First-principles data

r2SCAN meta-GGA gives a Ta/GaN(0001) Schottky contact an interfacial energy of -0.38 J m-2.